Simulation summary

V3Se (I-42m, No. 121) / PET-OMAD-S (machine-learned potential) / unit cell volume (Z = 8) 427.5 Å³
SrPoO3 (Pna2_1, No. 33) / r²SCAN / unit cell volume 332.6 Å³ / number of formula units Z 4
Ag5Pb2O6 (P-31m) / r²SCAN / unit cell volume 198.1 Å³ / number of atoms in the cell 13 / volume per atom 15.24 Å³
AlAgSe2 (P6_3/mmc, No. 194) / PBEsol+SOC / unit cell volume 182.3 Å³ / number of formula units Z 2 / volume per atom 22.79 Å³
Fe2S3 (R-3, No. 148) / PBEsol / unit cell volume (hexagonal axes, Z = 6) 411.2 Å³
BiInAu2Sn (P3m1, No. 156) / HISS / unit cell volume 280.3 Å³ / number of formula units Z 2
OsSrLi2O6 (Fm-3m, No. 225) / r²SCAN / unit cell volume (Z = 4) 607.2 Å³ / volume per atom 15.18 Å³
GaNb3N (Cmcm, No. 63) / r²SCAN / unit cell volume (20 atoms) 290.2 Å³ / volume per atom 14.51 Å³
Hg6SSe2Te3 (P3m1, No. 156) / PET-OMat-S (machine-learned potential) / unit cell volume 398.8 Å³ / number of atoms in the cell 12 / volume per atom 33.23 Å³
WTaN2 (P-6m2, No. 187) / PBEsol / unit cell volume (Z = 1) 41.45 Å³
Al3GaFe4 (Pmmm, No. 47) / r²SCAN / unit cell volume 102.2 Å³ / number of formula units Z 1
In3Rb6As5 (Cmce, No. 64) / r2SCAN+rVV10 / unit cell volume 3799 Å³ / number of formula units Z 8